With DFT-PBEsol, we obtain for WC-type MoP a volume of the unit cell of 28.26 Å³ and a number of formula units Z of 1.
With r2SCAN+U, we obtain for Ca5Mn4O10 [C2/m, #12] a volume of the unit cell (Z = 2) of 483.0 Å³ and a volume per atom of 12.71 Å³.
Calculations on Ne [P63/mmc, #194] with HSE06+D3 (remark: doubtful: two programs disagree under rVV10) yield a volume of the unit cell (2 atoms) of 35.69 Å³.
With LDA+U, we obtain for ZnZrO3 [R-3, #148] a volume of the unit cell (hexagonal axes) of 336.2 Å³ and a number of formula units Z of 6.